| Formula | Symmetry | Theory | Magnetic moment per atom [Bohr magnetons per atom] |
|---|---|---|---|
| strontium cobalt gallium oxide Sr2CoGaO5 | Cc | r²SCAN+U | 0.00 |
| scandium cobalt carbide ScCo3C | Pm-3m | r2SCAN | 0.64 |